Computed values

With DFT (r2SCAN), we obtain for PdNiSi2 [Pmn21] a conventional cell volume of 107.4 Å³, a number of atoms in the cell of 8 and a volume per atom of 13.43 Å³.
With r2SCAN+rVV10, we obtain for ScInTe3 [Cmc2_1] a unit cell volume of 660.2 Å³ and a number of atoms in the cell of 20.